Simulation summary

crystal	symmetry	theory	result
AgAu2O4	No. 88	r2SCAN	saturation magnetisation μ_0M_s 0.13 T
ScZrSe2	No. 44	r2SCAN	saturation magnetisation μ_0M_s 0.11 T; spin polarization P at the Fermi energy 13 %
LiEuMo2O8	No. 13	r2SCAN	saturation magnetisation μ_0M_s 0.47 T
Rb3CuF5	No. 127	r2SCAN+U	saturation magnetisation μ_0M_s 0.068 T